- cubic CrCo3Te4 (P-43m): r2SCAN (remark: doubtful) conventional cell volume (Z = 1) 190.4 Å³
- cubic YTaOs2 (Fm-3m): PBE cell volume 282.7 Å³, number of atoms in the cell 16
- Na2MnGeS4 (I-4): HSE06 cell volume V 386.2 Å³, number of formula units Z 2
- orthorhombic InGa2Al2As5 (Imm2): PBEsol unit cell volume 475.5 Å³, number of formula units Z 2